| Compound | Symmetry | Case | Method | Result |
|---|---|---|---|---|
| tetragonal ordered AlP₀.₄As₀.₆ | #119 | at a pressure of 1.5 GPa | r²SCAN | lowest optical phonon at the zone centre (negative if imaginary) 81.57 cm⁻¹; mean electronic relative permittivity 7.802; long-wavelength refractive index (mean over directions) 2.793 |
| triclinic C₇H₇ClO₄ | #2 | at a pressure of 0.5 GPa | r²SCAN+D3(BJ) | lowest optical phonon at the zone centre (negative if imaginary) 44.19 cm⁻¹ |
| trigonal Hg₂Cd₂SSe₃ | #156 | - | Stillinger-Weber (force field) | lowest optical phonon at the zone centre (negative if imaginary) 37.38 cm⁻¹ |
| Cu3Au-type Ni₃Pt | - | - | DFT-LDA | lowest optical phonon at the zone centre (negative if imaginary) 162.8 cm⁻¹ |
| tetragonal AlMnSi | #107 | - | HSE | lowest optical phonon at the zone centre (negative if imaginary) 312.7 cm⁻¹ |
| SrRhSi | P4/nmm | - | r²SCAN | lowest optical phonon at the zone centre (negative if imaginary) 90.19 cm⁻¹ |
| cubic InNaCs₂H₆ | #225 | at a pressure of 4.5 GPa | GGA-PBEsol | lowest optical phonon at the zone centre (negative if imaginary) 91.85 cm⁻¹; mean electronic relative permittivity 4.445; long-wavelength refractive index (mean over directions) 2.108; birefringence (extraordinary less ordinary index) 0.000 |
| Rh5Al3 | Cmmm | - | GGA-PBEsol | lowest optical phonon at the zone centre (negative if imaginary) -40.47 cm⁻¹ |
| rhombohedral ZnCd₅SSe₅ | #146 | - | GGA-PBEsol | lowest optical phonon at the zone centre (negative if imaginary) 35.96 cm⁻¹ |
| trigonal SbAlAs₂ | #156 | - | GGA-PBEsol | lowest optical phonon at the zone centre (negative if imaginary) 27.14 cm⁻¹ |
| orthorhombic Bi₄Se₃O₄ | #38 | under biaxial strain of -3.6% in the (010) plane | GGA-PBEsol | lowest optical phonon at the zone centre (negative if imaginary) 29.21 cm⁻¹ |
| α-WP₂ | - | - | PET-OMat-S (machine-learned potential) | lowest optical phonon at the zone centre (negative if imaginary) 126.7 cm⁻¹ |
| cubic CuNiTe | #216 | at a pressure of 5 GPa | HSE | lowest optical phonon at the zone centre (negative if imaginary) 130.4 cm⁻¹ |
| monoclinic TlK₂CsCl₄ | #10 | under biaxial strain of +1.6% in the (001) plane | GGA-PBEsol | lowest optical phonon at the zone centre (negative if imaginary) 30.04 cm⁻¹; mean electronic relative permittivity 2.822; long-wavelength refractive index (mean over directions) 1.680 |
| tetragonal AlAuCaSi₂ | #119 | - | r²SCAN | lowest optical phonon at the zone centre (negative if imaginary) -103.2 cm⁻¹ |
| rhombohedral Al₂GaB₂N₅ | #160 | - | GGA-PBEsol | lowest optical phonon at the zone centre (negative if imaginary) 113.0 cm⁻¹; mean electronic relative permittivity 5.057; long-wavelength refractive index (mean over directions) 2.249; birefringence (extraordinary less ordinary index) -0.017 |